Computed values

formula	symmetry	case	theory	result
Pd(SO4)2	No. 12	at a temperature of 600 K	r2SCAN+rVV10	volumetric heat capacity at constant volume 2.77 MJ/(m³ K)
CuInO(PO4)	Pnma	at 300 K	r2SCAN	volumetric heat capacity at constant volume 2.44 MJ/(m³ K)
Ba5P8	C2/m	at 300 K	r2SCAN+rVV10	volumetric heat capacity at constant volume 1.29 MJ/(m³ K); force from third-order IFCs as % of that from second-order IFCs at classical thermal displacements 20
beta-VO(SO4)	Pnma	at 600 K	r2SCAN+U	volumetric heat capacity at constant volume 3.01 MJ/(m³ K)
Na2Zn(PO4)(OH)	P21/c	at 300 K	r2SCAN	volumetric heat capacity at constant volume 2.41 MJ/(m³ K)
anhydrite II (CaSO4)	-	at a temperature of 300 K	r2SCAN	volumetric heat capacity at constant volume 2.15 MJ/(m³ K)
KZr2(PO4)3	R-3c	at 300 K	r2SCAN	volumetric heat capacity at constant volume 1.87 MJ/(m³ K)
CsInP2O7	No. 14	at a temperature of 300 K	r2SCAN	volumetric heat capacity at constant volume 1.82 MJ/(m³ K)